HSE06 hybrid DFT predicts that La3ScO6 in Ia-3 has a volume of the unit cell of 1322 Å³ and a number of atoms in the cell of 80.
r2SCAN+rVV10 predicts that Ga2 S6 Si1 Zn1 in Fdd2, No. 43 has a cell volume of 1665 Å³ and a number of formula units Z of 8.
r2SCAN meta-GGA predicts that Al1 Be2 Co1 in I4/mmm, No. 139 has a volume of the conventional unit cell of 158.2 Å³, a number of atoms in the cell of 16 and a volume per atom of 9.890 Å³.
DFT (PBEsol) predicts that pyrochlore Lu2V2O7 in Fd-3m has a volume of the unit cell of 958.1 Å³, a number of formula units Z of 8 and a volume per atom of 10.89 Å³.
DFT-LDA predicts that Ba2AlBiO6 in Fm-3m has a unit cell volume (Z = 4) of 518.7 Å³.
r2SCAN+U gives Gd2VO5 in Pna21 a unit cell volume (Z = 4) of 423.7 Å³ and a volume per atom of 13.24 Å³.
DFT (PBEsol) predicts that Ni1 Ta1 in P4/nmm, No. 129 has a unit cell volume of 56.28 Å³, a number of atoms in the cell of 4 and a volume per atom of 14.07 Å³.
r2SCAN meta-GGA gives Co1 Cu2 Mn1 S4 in I-4, No. 82 a cell volume of 287.2 Å³ and a number of atoms in the cell of 16.
MACE-MPA-0 (machine-learned potential) predicts that ordered Ga0.4Al0.6P in I-4m2, No. 119 has a unit cell volume of 415.9 Å³ and a number of atoms in the cell of 20.
r2SCAN meta-GGA predicts that Hf2 Mn12 P7 in P-6, No. 174 has a unit cell volume of 269.6 Å³, a number of atoms in the cell of 21 and a volume per atom of 12.84 Å³.
HSE06 hybrid DFT predicts that Ag3 Au1 O6 in P1, No. 1 has a cell volume V of 128.5 Å³ and a number of formula units Z of 1.
CHGNet 0.3.0 (machine-learned potential) predicts that NbP (niobium phosphide) in P-6m2, No. 187 has a conventional cell volume of 32.32 Å³ and a number of formula units Z of 1.
SevenNet-l3i5 (machine-learned potential) predicts that Al2 O6 Sn1 Sr1 in P4/mmm, No. 123 has a conventional cell volume (Z = 1) of 107.2 Å³ and a volume per atom of 10.72 Å³.
r2SCAN meta-GGA gives cubic perovskite CsCaF3 in Pm-3m a cell volume V (Z = 1) of 92.00 Å³.
r2SCAN meta-GGA predicts that C1 Ge1 Sn2 in P-4m2, No. 115 has a unit cell volume of 87.54 Å³ and a number of formula units Z of 1.
DFT (PBE) gives Ba1 Cd4 Mg1 Sb4 in P2/m, No. 10 a conventional cell volume of 304.5 Å³ and a number of formula units Z of 1.